DFT results

Within r2SCAN, Sc4ZrO (R-3m) is found to have a unit cell volume (hexagonal axes, 18 atoms) of 356.4 Å³ and a volume per atom of 19.80 Å³.

CsAu (cesium auride) (Pm-3m) was studied in PET-OMAD-S (machine-learned potential), where its unit cell volume (Z = 1) equals 71.94 Å³.

CdCN2 (R-3m) was studied in BEEF-vdW, where its unit cell volume (hexagonal axes, 12 atoms) equals 167.9 Å³.

Within optB88-vdW, TaNbP2 (P4/mmm) is found to have a unit cell volume of 65.75 Å³ and a number of formula units Z of 1.